Computed values

When a (0 0 1)-oriented surface of cubic CmAs (Fm-3m, no. 225) (8.7 Å film) is calculated with DFT-HSE06, the net moment is 3.50 μB per atom.